First-principles data

* rhombohedral BaZrO$_3$ (space group R-3): r2SCAN meta-GGA absolute value of the nuclear quadrupole coupling constant of zirconium 6.78 MHz, highest nuclear quadrupole resonance frequency of zirconium 2.04 MHz, V$_{zz}$(O) 1.69 ×10²¹ V/m², asymmetry parameter of the electric field gradient at O 0.26, absolute value of the nuclear quadrupole coupling constant of oxygen 1.05 MHz, highest nuclear quadrupole resonance frequency of oxygen 0.310 MHz